Q: What does DFT (r2SCAN) give for aluminum phosphide (space group P42/mnm)?
A: The unit cell volume is 171.4 Å³, the number of atoms in the cell is 8 and the volume per atom is 21.42 Å³.

Task: estimate the GFN1-xTB (tight binding) result for In4PAs3 (space group Cmmm).
Answer: unit cell volume 311.5 Å³ and number of atoms in the cell 16

Q: What does PET-OMat-S (machine-learned potential) give for Y2NiGe (space group Amm2)?
A: The unit cell volume (8 atoms) is 173.7 Å³ and the volume per atom is 21.72 Å³.

Task: estimate the DFT (r2SCAN) result for α-NbO2 (space group I41/a).
Answer: unit cell volume 1129 Å³, number of atoms in the cell 96 and volume per atom 11.76 Å³

Task: estimate the HSE12 result for Co7Ga (space group Fm-3m) (remark: doubtful: the cell isn't fully relaxed).
Answer: unit cell volume (Z = 4) 393.1 Å³

Task: estimate the BLYP result for C15 TmPt2.
Answer: unit cell volume (Z = 8) 469.2 Å³

Task: estimate the DFT (PBEsol) result for SrAgIn2 (space group R3m).
Answer: unit cell volume (hexagonal axes) 331.9 Å³ and number of atoms in the cell 12

Task: estimate the SevenNet-0 (machine-learned potential) result for RuPdSi (space group P4/nmm) (remark: doubtful: it relaxed to a cell whose proportions differ from the given one's by over 8%).
Answer: unit cell volume 87.20 Å³ and number of atoms in the cell 6

Q: What does PET-OMat-S (machine-learned potential) give for Sn2Pb9Si5 (space group R3m)?
A: The unit cell volume (hexagonal axes, Z = 3) is 1409 Å³.

Task: estimate the DFT (PBEsol) result for RbTlTe2 (space group P63/mmc).
Answer: unit cell volume 290.7 Å³ and number of atoms in the cell 8

Task: estimate the MS-PBEl result for AlPS2Se2 (space group P1).
Answer: unit cell volume 158.2 Å³ and number of atoms in the cell 6

Task: estimate the DFT (r2SCAN) result for sodium yttrium sulfide (space group C2/m).
Answer: unit cell volume 535.4 Å³ and number of formula units Z 6

Q: What does PET-OMat-S (machine-learned potential) give for Ir2PdSi2 (space group P4/mbm)?
A: The unit cell volume is 139.7 Å³ and the number of formula units Z is 2.

Task: estimate the MACE-MPA-0 (machine-learned potential) result for Hf2TiN3 (space group I4/mmm).
Answer: unit cell volume (Z = 2) 133.3 Å³ and volume per atom 11.11 Å³

Q: What does DFT (r2SCAN) give for ScZrAl4 (space group R-3m)?
A: The unit cell volume (hexagonal axes, Z = 6) is 639.0 Å³.

Task: estimate the LAK result for SnPbSi2 (space group P3m1).
Answer: unit cell volume 120.1 Å³ and number of atoms in the cell 4